Calculated properties

## CsCdBiCl₆ [P312, trigonal], using the TlCdBiCl₆ cell parameters
HSE06 results
remark: without LO-TO splitting
highest optical phonon frequency at Γ: 260 cm⁻¹